r2SCAN+rVV10 predicts that CmPS3 (space group R-3c) has a largest atomic moment of 6.71 μB, a magnetisation of 0.00 T, a size of the spin polarisation at Fermi level of 0.00 % and a lead of parallel spins over the best other order of -5 meV per magnetic atom.
r2SCAN predicts that HfZr3Fe6Al2 (space group Cm) has a largest atomic moment of 2.62 μB, a magnetisation of 0.66 T, a size of the spin polarisation at Fermi level of 9 % and a lead of parallel spins over the best other order of 22 meV per magnetic atom.
r2SCAN gives Cu2KH3S2O10 (space group C2/m) a largest atomic moment of 0.71 μB, a magnetisation of 0.00 T and a lead of parallel spins over the best other order of -2 meV per magnetic atom.
r2SCAN gives InCo2Zr2 (space group P4/mbm) a largest atomic moment of 1.40 μB, a magnetisation of 0.00 T, a size of the spin polarisation at Fermi level of 0.00 % and a lead of parallel spins over the best other order of -32 meV per magnetic atom.
r2SCAN predicts that CaCuZnMnSe4 (space group R3m) (remark: the magnetic order is undecided) has a largest atomic moment of 4.15 μB, a magnetisation of 0.12 T, a size of the spin polarisation at Fermi level of 42 % and a lead of parallel spins over the best other order of -3 meV per magnetic atom.
HSE06+D3 gives Cu2SBr (space group I-42d) a largest atomic moment of 0.26 μB and a magnetisation of 0.15 T.
r2SCAN gives MnSrO4 (space group I41/a) a largest atomic moment of 0.80 μB, a magnetisation of 0.14 T, a size of the spin polarisation at Fermi level of 100 % and a lead of parallel spins over the best other order of 5 meV per magnetic atom.
r2SCAN+U predicts that Sr2YMnO5 (space group Pmma) has a largest atomic moment of 3.11 μB, a magnetisation of 0.00 T and a lead of parallel spins over the best other order of -10 meV per magnetic atom.
r2SCAN gives GaIr2Fe2Mn3 (space group P-4m2) a largest atomic moment of 3.65 μB, a magnetisation of 0.26 T and a size of the spin polarisation at Fermi level of 46 %.
r2SCAN gives RuFe2Ge7 (space group I4/mmm) a largest atomic moment of 1.00 μB, a magnetisation of 0.00 T, a size of the spin polarisation at Fermi level of 0.00 % and a lead of parallel spins over the best other order of -7 meV per magnetic atom.
r2SCAN predicts that In26WLiP26 (space group F-43m) has a largest atomic moment of 3.11 μB, a magnetisation of 0.00 T and a lead of parallel spins over the best other order of -5 meV per magnetic atom.
r2SCAN gives AlGa2Y6 (space group Pnma) (remark: the magnetic order is undecided) a largest atomic moment of 0.21 μB, a magnetisation of 0.12 T, a size of the spin polarisation at Fermi level of 19 % and a lead of parallel spins over the best other order of 3 meV per magnetic atom.
r2SCAN+U gives LaMnHfO5 (space group P4/nmm) a largest atomic moment of 3.29 μB, a magnetisation of 0.00 T and a lead of parallel spins over the best other order of -6 meV per magnetic atom.
r2SCAN+rVV10 gives Pt13Eu3B2 (space group P6/mmm) (remark: the magnetic order is undecided) a largest atomic moment of 6.66 μB, a magnetisation of 0.75 T, a size of the spin polarisation at Fermi level of 36 % and a lead of parallel spins over the best other order of 4 meV per magnetic atom.
r2SCAN predicts that Sn4CrTi2 (space group Cccm) has a largest atomic moment of 3.33 μB, a magnetisation of 0.00 T, a size of the spin polarisation at Fermi level of 0.00 % and a lead of parallel spins over the best other order of -15 meV per magnetic atom.
r2SCAN predicts that Ca5As3 (space group P63/mcm) (remark: the magnetic order is undecided) has a largest atomic moment of 0.06 μB, a magnetisation of 0.05 T and a size of the spin polarisation at Fermi level of 4 %.